Computed values

[r2SCAN meta-GGA] rhombohedral manganese cobalt gallium germanide (Mn₆Co₆Ga₃Ge) (R3m, #160), (112̄0)-oriented surface: E_vac − E_F = 4.7 eV
[r2SCAN meta-GGA] Heusler YAu2In (Fm-3m), (100) surface, ending in 2 Au over YIn: E_vac − E_F = 4.6 eV
[r2SCAN meta-GGA] hexagonal calcium palladium gold arsenide (Ca₂PdAuAs₂) (P6̄m2, #187), (101̄0)-oriented surface, outermost layer a half-occupied layer of PdAs, subsurface AuAs: E_vac − E_F = 4.9 eV
[r2SCAN meta-GGA] tetragonal intermetallic Nb₃Ga₂ (P4/mbm, #127), (211)-oriented surface, outermost layer Nb, subsurface Nb and 2 Ga: E_vac − E_F = 4.3 eV
[r2SCAN meta-GGA] Zr5Ga2C3 (R-3m), (01-12) surface, ending in Ga over Zr, Zr, C and ZrC: E_vac − E_F = 3.4 eV
[rev-vdW-DF2] monoclinic Mo1 S2 Se2 Ta1 (P2/m, #10), free-standing 2D crystal, 2 layers: E_vac − E_F = 5.7 eV
[HSE06 hybrid DFT] Ta5Sn, (010) film, about 14 Å thick ({110} on the underlying cubic axes), with V for the outermost Ta (remark: doubtful): E_vac − E_F = 3.7 eV
[r2SCAN meta-GGA] tetragonal strontium gallium germanide (Sr₅Ga₂Ge) (I4/mcm, #140), (102)-oriented surface: E_vac − E_F = 2.7 eV